{"formula": "interface of In0.4375Ga0.5625As0.6875P0.3125 with In0.4375Al0.5625P, strained to GaAs0.9375P0.0625 (001)", "xc": "HSE06+SOC", "valence band offset ΔE_v (positive if lower in In0.4375Al0.5625P) [eV]": 0.803, "computed band gap E_g of In0.4375Ga0.5625As0.6875P0.3125 [eV]": 1.14}
{"formula": "(1 1 2) MgRu2O8 surface", "sg": "No. 1", "case": "terminated by half a plane of O over O and, on the other side, terminated by half a plane of O over Mg", "xc": "r²SCAN+rVV10", "directionally averaged mean tensile surface stress f [N/m]": 0.2}
{"formula": "LiLa4NiO8", "sg": "No. 65", "xc": "r²SCAN+U", "Θ_CW [K]": -3.4}
{"formula": "CuPd2", "sg": "No. 139", "case": "on the lattice of PtPd2", "xc": "LDA", "DOS within ~0.2 eV of E_F [states/eV per atom]": 1.221, "mean Fermi velocity ⟨v_F⟩ [10⁵ m/s]": 3.082}
{"formula": "FeH2C8O8F12", "sg": "No. 2", "xc": "r²SCAN+U+rVV10", "G-modulus [GPa]": 4.9, "elastic modulus [GPa]": 12.9, "transverse contraction ratio": 0.32, "volumetric mass density [g cm⁻³]": 2.31, "inverse volume compressibility [GPa]": 11.5, "A_U": 7.2}
{"formula": "Sc2GeN", "sg": "P63/mmc", "case": "(10-11) surface", "xc": "r²SCAN+rVV10", "surface energy per unit area [J m-2]": 1.7}
{"formula": "Cu3AgTiTe4", "sg": "No. 23", "case": "-0.8% biaxial strain in the (001) plane", "xc": "PBEsol", "CBM effective mass [m₀]": 0.80}
{"formula": "MnPt2Cu", "sg": "No. 123", "xc": "r²SCAN", "E_coh with spin-orbit coupling [eV per atom]": 4.80}